DFT results

ZnF₂ [Pbcn, orthorhombic], (111) facet; r²SCAN; surface energy: 0.63 J m⁻²
MoSeS [P3̄m1, trigonal], (0001) facet; r²SCAN+rVV10; surface energy: 0.19 J m⁻²
ilmenite-type TiNiO₃, (011̄2) facet, terminated by O over O and NiTi; r²SCAN+U; surface energy: 1.35 J m⁻²
LaCr2Al20 [Fd-3m], (110) surface, ending in half a plane of CrAl over 2 Al; r²SCAN; surface energy: 1.19 J m⁻²
ZnO [I4cm, tetragonal], (110) facet, d_slab = 9.0 Å; HSE; surface energy: 0.99 J m⁻²
CsNa₃P₄O₁₂·4H₂O [Imm2, orthorhombic], (110) facet; r²SCAN+rVV10; surface energy: 0.41 J m⁻²
PdAs₂ [C2/c, monoclinic], (100) facet; r²SCAN; surface energy: 0.84 J m⁻²
monoclinic WY₂O₆, (013) facet, terminated by half a plane of O over O; r²SCAN; surface energy: 0.95 J m⁻²
Ni₅Ta [C2/m, monoclinic], (100) facet, d_slab = 7.6 Å; GGA-PBEsol; surface energy: 2.72 J m⁻²
ZnNaKO₂ [C2/c, monoclinic], (110) facet, d_slab = 9.7 Å; HSE; surface energy: 0.57 J m⁻²
In₉Ag₄Y₁₁ [Cmmm, orthorhombic], (120) facet; r²SCAN; surface energy: 1.07 J m⁻²
NiCo₃Fe₄ [Im3̄m, cubic], (110) facet; GGA-PBEsol; surface energy: 2.49 J m⁻²